Computed values

HfSe in P6$_3$/mmc, No. 194; DFT (LDA); heat of formation: -1.25 eV/atom
anti-ThCr2Si2-type Er2BiO2 in I4/mmm; AM05+U; net magnetization: 1.11 μB per atom
NbNi$_4$Rh(100) slab in F$\bar{4}$3m, No. 216, a half layer of Rh termination above 2 Ni; DFT-r2SCAN; surface energy per unit area: 2.66 J m⁻²
crystalline V$_3$TaN$_4$–a-ZrO$_2$ interface, with 2 interfacial O atoms per nm²; r2SCAN with HSE06 band edges (remark: a learned potential made the glass; doubtful); hole barrier height: 3.811 eV
Ba$_{15}$Cu$_8$CoO$_{24}$ in P1, No. 1; r2SCAN+U; mean atomic volume: 16.9 Å3/atom
La$_4$Ni$_3$Pd in Pmm2, No. 25; DFT-r2SCAN; elastic tensor component C$_{44}$: 28.4 GPa; elastic tensor component C$_{55}$: 13.0 GPa; elastic tensor component C$_{66}$: 15.3 GPa
La3Pt4Ge2 in C2/m, (010) surface, 8.6 Å film; DFT-PBEsol; work function φ: 3.76 eV
TlAcNb2O7 in P4/mmm; r2SCAN shifted to the HSE06 gap; RI (long-wavelength limit): 2.12; electronic contribution to the dielectric constant: 4.50; refractive index n (λ = 589 nm): 2.18; long-wavelength Δn: 0.049; double refraction for 589 nm light: 0.046; constringence: 28
BaCrAsO$_6$ in P312, No. 149; r2SCAN+U and HSE06 (remark: signs depend on the cell's orientation); piezoelectric tensor component e$_{14}$: 0.01 C m⁻²; piezoelectric tensor component e$_{22}$: -0.06 C m⁻²
MgNiSi in I4/mmm, No. 139; DFT-r2SCAN; interband contribution to ε$_2$ at 3 eV: 9.1; interband contribution to ε$_2$ at 5 eV: 8.8
RaYCuFeO5 in P4mm; r2SCAN+U; minimum Fe–O interatomic distance: 1.85 angstrom; minimum Cu–O interatomic distance: 1.94 angstrom; minimum Y–O interatomic distance: 2.37 angstrom; minimum Ra–O interatomic distance: 2.78 angstrom
SrLuGe4N7 in P63mc; DFT-r2SCAN; electron effective mass m*: 0.27 m_e
CH$_{10}$AlFN$_2$O$_6$P$_2$ in Cmcm, No. 63, F vacancy; r2SCAN+rVV10 with HSE06 band edges (remark: further charges may be stable); full width at half maximum of the emission band at room temperature for hole capture at charge 0: 0.93 eV
TaPdP2 in Pnma; DFT-r2SCAN; bare conduction-electron plasma energy E$_p$: 3.02 eV; minimum unscreened plasma energy over polarizations: 2.42 eV; first (lowest) plasmon energy: 20.72 eV; absorptance averaged over the solar spectrum in the opaque limit: 46 %; visible light transmission (VLT) through a 10 nm film: 25 %; hyperbolic window width: 0.00 eV
Y$_3$Sc$_4$InN$_8$ in P$\bar{4}$m2, No. 115, Se incorporated on the N sublattice (site 2 of 4), 1/16 substitution; DFT-HSE06; calculated largest energy gap near the Fermi level: 1.089 eV; calculated gap between the highest occupied and lowest unoccupied levels: 0.000 eV
C$_2$H$_6$N$_{10}$S$_2$ in P$\bar{1}$, No. 2, under an applied pressure of 3 GPa; r2SCAN+D3(BJ); frequency of the lowest Γ-point optical mode (negative values denote imaginary frequencies): 107.4 1/cm
PbFCl-type LaSF, hole carriers; r2SCAN with spin–orbit coupling; (PF/τ)_max (300 K, abs(S) ≥ 100 μV/K): 10 ×10¹⁰ W/(m K² s)
CaMg2S3 in P-3m1; DFT-r2SCAN; hole effective mass in the ab plane: 1.6 m_e; hole effective mass along the c axis: 0.42 m_e
Ba$_2$SeCl$_2$ in P$\bar{3}$m1, No. 164; r2SCAN+rVV10; calculated band-gap energy: 3.68 eV
LiCrSi2O6 in P21/c; r2SCAN+U; elastic tensor component C$_{46}$: 10.6 GPa
K$_4$Ag$_3$AuZr$_2$S$_8$ in C2, No. 5, [001] axis strained uniaxially by -0.8%; HLE16; calculated band-gap energy: 2.71 eV
Al$_5$P$_3$As$_2$ in Imm2, No. 44; DFT-PBEsol; aggregate compressional wave velocity V$_P$: 6.876 km s⁻¹; v$_t$ (polycrystal): 3.842 km s⁻¹; θ$_D$ from the mean sound velocity: 458.6 K
CdZn$_3$S$_4$ in Pmm2, No. 25; DFT-r2SCAN; frequency of the lowest Γ-point optical mode (negative values denote imaginary frequencies): 57.80 1/cm; average lattice thermal conductivity at room temperature: 13.34 W m-1 K-1; average κ$_L$ at room temperature (isotopically pure): 14.11 W m-1 K-1
Ti$_4$NiBe$_3$ in Im$\bar{3}$m, No. 229; DFT-r2SCAN; compression modulus: 138 GPa